crystal, space group, system, method, result
cubic NiTcCl6, "Fm-3m, no. 225", -, r²SCAN+rVV10, formation energy -0.80 eV per atom
rhombohedral KCu3PdO6, "R-3m, no. 166", "double counting: following, kelvin: 600", "PBEsol+DMFT at 600 K, paramagnetic", "paramagnet's gap by DMFT 0.0 eV; mass enhancement by DMFT 2.7; electronic heat capacity coefficient γ by DMFT, per formula unit 48.0 mJ/(mol K²); paramagnet's largest lasting local moment along one axis by DMFT 0.5 μB; largest instantaneous local moment along one axis by DMFT 0.90 μB"